DFT results

* Cu3LiRb2F12 [No. 166]: r²SCAN unit cell volume (hexagonal axes) 753.8 Å³, number of atoms in the cell 54
* Al4C2Ge [No. 160]: PBE cell volume (hexagonal axes, Z = 3) 308.5 Å³, volume per atom 14.69 Å³
* Hf2MnAu [P4/mmm]: HSE06 conventional cell volume 70.64 Å³, number of atoms in the cell 4
* ZnAcAsO [No. 129]: HSE06 cell volume 163.4 Å³, number of atoms in the cell 8
* AlFe3Nb2 [No. 194]: r²SCAN unit cell volume (Z = 2) 166.7 Å³
* Al3In4PAs6 [No. 160]: PBEsol cell volume (hexagonal axes, Z = 3) 1069 Å³
* Fr3HF2 [No. 164]: PET-MAD-S 1.6 (machine-learned potential) conventional cell volume (6 atoms) 183.1 Å³, volume per atom 30.52 Å³
* Al3Cu6Mo2Ta [No. 65]: EAM (force field) (remark: doubtful: it relaxed to a cell whose proportions differ from the given one's by over 8%) volume of the unit cell 342.1 Å³, number of formula units Z 2
* Au2GaSe3 [Cc]: r²SCAN volume of the unit cell 598.0 Å³, number of formula units Z 4
* Hf2S3Se [P3m1]: PET-OMAD-S+D3(BJ) (machine-learned potential) unit-cell volume 124.8 Å³, number of formula units Z 1
* SnAgCuY2 [No. 38]: vdW-DF3-opt2 volume of the conventional unit cell 220.3 Å³, number of atoms in the cell 10
* AgW5 [No. 65]: HSE06 conventional cell volume (12 atoms) 193.3 Å³
* AlZnNSe [No. 160]: r²SCAN volume of the unit cell (hexagonal axes, Z = 3) 186.8 Å³
* C15 Zn2Zr [No. 227]: MACE-MPA-0 (machine-learned potential) unit-cell volume (24 atoms) 400.8 Å³
* NaBO4H4 [No. 14]: r2SCAN+rVV10 unit cell volume (Z = 4) 335.6 Å³
* V3W2 [C2/m]: r²SCAN cell volume (Z = 4) 285.8 Å³